Within r²SCAN, CaPr2 (space group P6_3/mmc, hexagonal) is found to have a unit cell volume of 233.9 Å³ and a number of formula units Z of 2.